Calculated properties

Crystal	Symmetry	Method	Formation energy [eV/atom]
CoGe(BO₃)₂	R3̄	r2SCAN+U	-2.2
CaCuAl₄Ge₂	R3̄m	DFT-PBEsol	-0.3